Calculated properties

ZnSb$_2$O$_3$Br$_2$ in P$\bar{1}$ / r2SCAN+rVV10 / E$_{form}$ -1.31 eV/atom
Zn-In-Ga compound ZnInGa$_4$ in C2/m / DFT-r2SCAN / Zn 3d electron count per atom (filled states) 9.9 / band center ε_3d − E$_F$ of occupied Zn states -7.83 eV / In 5s electron count per atom (filled states) 1.2 / band center ε_5s − E$_F$ of occupied In states -4.60 eV / In 5p electron count per atom (filled states) 1.6 / band center ε_5p − E$_F$ of occupied In states -4.07 eV
inverse spinel CoGa$_2$O$_4$ in Imma, at 300 kelvin / r2SCAN+U / phonon thermal conductivity in the a direction inside one 100 nm grain 11 W m-1 K-1 / lattice thermal conductivity κ$_L$ of an individual 100 nm crystallite along the b axis 12 W m-1 K-1 / c-axis lattice thermal conductivity of a single 100 nm grain 11 W m-1 K-1
ZnSiTeO6 in P-31c, at 600 K / DFT-r2SCAN / a-axis phonon thermal conductivity κ$_{ph}$ 4.5 W m-1 K-1 / lattice thermal conductivity along [010] 4.5 W m-1 K-1 / κ$_{ph}$ ∥ c 2.8 W m-1 K-1
CsMn$_2$SnBr$_8$ (cesium manganese tin bromide) in P$\bar{3}$ / r2SCAN+U+rVV10 / modulus of the manganese nuclear quadrupole coupling e²Qq/h 21.7 MHz / highest zero-field quadrupole resonance frequency of the Mn nuclei 6.50 MHz / tin electric field gradient (V$_{zz}$) -0.58 ×10²¹ V/m² / electric field gradient asymmetry η at the tin nucleus 0.00
Y3BiO7 in P-1, Fe on Bi's site, site 1b at 0 0 0.5, in equilibrium with the phases into which the crystal would decompose / r2SCAN with HSE06 band edges / defect formation energy ΔH$_D$,q (q = +1, E$_F$ = E$_V$) 0.33 eV / defect formation energy ΔH$_D$,q (q = 0, E$_F$ = E$_V$) 1.20 eV / defect formation energy ΔH$_D$,q (q = -1, E$_F$ = E$_V$) 2.59 eV / defect formation energy ΔH$_D$,q (q = -2, E$_F$ = E$_V$) 5.15 eV / defect formation energy ΔH$_D$,q (q = -3, E$_F$ = E$_V$) 7.18 eV / defect formation energy ΔH$_D$,q (q = -4, E$_F$ = E$_V$) 9.77 eV
ordered Ge$_{0.3125}$Si$_{0.6875}$ in Cm, germanium-site nitrogen (N$_{Ge}$), Wyckoff position 2a at (0.53, 0, 0.61), chemical potentials most favourable to the defect / r2SCAN with HSE06 band edges / defect formation energy ΔH$_D$,q (q = +1, E$_F$ = E$_V$) 3.59 eV / defect formation energy ΔH$_D$,q (q = 0, E$_F$ = E$_V$) 3.68 eV / defect formation energy ΔH$_D$,q (q = -1, E$_F$ = E$_V$) 4.40 eV
Ba$_2$Sb$_2$Te$_5$ in P2$_1$/c, (1 0 1) surface plane / DFT-r2SCAN / surface energy per unit area 0.19 J m-2